Calculated properties

According to GFN1-xTB (tight binding), SnSi2 (I-4m2, No. 119) has a unit cell volume of 301.7 Å³ and a number of atoms in the cell of 12.

At the PET-OMat-S (machine-learned potential) level, BaTa2P2 (I4/mmm, No. 139) shows a unit cell volume (10 atoms) of 223.2 Å³.

According to r2SCAN, In3N2P (P3m1, No. 156) has a unit cell volume (Z = 1) of 111.8 Å³.

At the PBEsol level, MnRhNiGe (F-43m, No. 216) shows a unit cell volume (Z = 4) of 203.2 Å³.

According to LDA, Ge2SbAlS5 (P3m1, No. 156) has a unit cell volume (9 atoms) of 173.7 Å³.

At the r2SCAN+rVV10 level, K4Pt (R-3m, No. 166) shows a unit cell volume (hexagonal axes, Z = 3) of 742.4 Å³ and a volume per atom of 49.49 Å³.

At the r2SCAN level, ScNb3S8 (P-3m1, No. 164) shows a unit cell volume of 253.7 Å³ and a number of atoms in the cell of 12.

According to r2SCAN, Ni6InGaN (I-4m2, No. 119) has a unit cell volume (Z = 2) of 203.9 Å³.

At the PBEsol level, Cs2K2ZnSb2 (R-3m, No. 166) shows a unit cell volume (hexagonal axes, 21 atoms) of 959.2 Å³.

At the PBEsol level, Tl2HgSiSe4 (I-42m, No. 121) shows a unit cell volume of 497.4 Å³ and a number of formula units Z of 2.

According to r2SCAN, YbHCl (P4/nmm, No. 129) has a unit cell volume (6 atoms) of 96.96 Å³ and a volume per atom of 16.16 Å³.

At the r2SCAN+D3(BJ)-ATM level, CdSnZn2Te4 (I-4, No. 82) shows a unit cell volume of 538.1 Å³, a number of atoms in the cell of 16 and a volume per atom of 33.63 Å³.

At the r2SCAN+rVV10 level, ordered HfS1.25Se0.75 (Pm, No. 6) shows a unit cell volume (12 atoms) of 282.7 Å³ and a volume per atom of 23.56 Å³.

At the vdW-DF3-opt2 level, SrGa2Te4 (Cccm, No. 66) shows a unit cell volume (28 atoms) of 911.6 Å³.

According to r2SCAN, YbNi2AsP (Fmm2) has a unit cell volume (Z = 4) of 295.7 Å³ and a volume per atom of 14.78 Å³.

At the PET-OMat-S (machine-learned potential) level, ScNbSi2 (Pmn2_1, No. 31) shows a unit cell volume (Z = 2) of 133.1 Å³.

At the SevenNet-0 (machine-learned potential) level, Ti3Rh2NiGaAl2 (Amm2) shows a unit cell volume of 265.0 Å³ and a number of atoms in the cell of 18.

According to HISS, TaNbSb2O10 (Amm2) has a unit cell volume (28 atoms) of 465.5 Å³.

According to r2SCAN, Ag3C3N3TeS2 (Cm, No. 8) has a unit cell volume (24 atoms) of 593.6 Å³.

According to PBEsol, MnRh5Cu2 (I4/mmm, No. 139) has a unit cell volume of 204.7 Å³ and a number of atoms in the cell of 16.

According to MEAM (force field), Fe5Co4Ni (P4/m) has a unit cell volume (10 atoms) of 116.3 Å³.

According to MS2, C15 NbCo2 has a unit cell volume of 308.6 Å³ and a number of atoms in the cell of 24.

At the PBEsol level, Mn8Os2SiGe (C2/m) (remark: doubtful: it relaxed to a cell whose proportions differ from the given one's by over 8%) shows a unit cell volume (24 atoms) of 281.6 Å³.

According to PBEsol, zinc blende TaC has a unit cell volume (Z = 4) of 110.2 Å³.